Computed values

DFT (PBEsol) predicts that MoIrO$_5$ in Pm has a unit-cell volume of 90.49 Å³ and a number of formula units Z of 1.

r2SCAN meta-GGA predicts that Y$_2$LiO$_2$N in P$\bar{3}$m1 has a conventional cell volume (6 atoms) of 78.30 Å³.

r2SCAN meta-GGA gives AuNi$_2$ in Immm a volume of the unit cell of 77.58 Å³, a number of formula units Z of 2 and a volume per atom of 12.93 Å³.

DFT (PBE) predicts that germanium(IV) oxide (GeO$_2$) in P6$_3$/mmc has a unit cell volume of 262.1 Å³, a number of formula units Z of 4 and a volume per atom of 21.84 Å³.

DFT (PBEsol) gives AlB2-type scandium diboride in P6/mmm a volume of the unit cell (3 atoms) of 29.48 Å³.

r2SCAN meta-GGA gives PdY$_2$La in Pnma a unit cell volume of 478.7 Å³ and a number of atoms in the cell of 16.

DFT (PBEsol) gives AgAlTe2 in Pmn21 a cell volume of 241.1 Å³ and a number of formula units Z of 2.

PET-OMat-S (machine-learned potential) predicts that Nb$_3$Ti$_3$Ge$_4$ in Amm2 has a conventional cell volume of 331.3 Å³ and a number of atoms in the cell of 20.

rev-vdW-DF2 gives Lu2SnN in R-3m a volume of the unit cell (hexagonal axes, 12 atoms) of 228.2 Å³.

r2SCAN+U+rVV10 gives Ruddlesden–Popper Ti$_3$Sr$_4$O$_{10}$ a unit cell volume (34 atoms) of 426.7 Å³.

r2SCAN+SOC predicts that Ti2Ru3AgAl2 in I-4m2 has a cell volume (16 atoms) of 229.4 Å³ and a volume per atom of 14.33 Å³.

r2SCAN+U+rVV10 gives Co$_3$Si$_4$O$_{10}$Cl$_2$ in C2/m a volume of the unit cell of 460.2 Å³ and a number of atoms in the cell of 38.

r2SCAN meta-GGA gives Co3Zn in Pm-3m a unit cell volume (Z = 1) of 45.68 Å³.

PBE+U gives VCoAgF$_6$ in Cmm2 a conventional cell volume of 498.6 Å³, a number of atoms in the cell of 36 and a volume per atom of 13.85 Å³.

r2SCAN+rVV10 predicts that Ru$_2$CuOI$_6$ in P2/c has a unit cell volume of 1169 Å³ and a number of atoms in the cell of 40.

PET-OMat-S (machine-learned potential) predicts that Ti2Fe7 in Fmmm has a cell volume of 445.9 Å³, a number of formula units Z of 4 and a volume per atom of 12.39 Å³.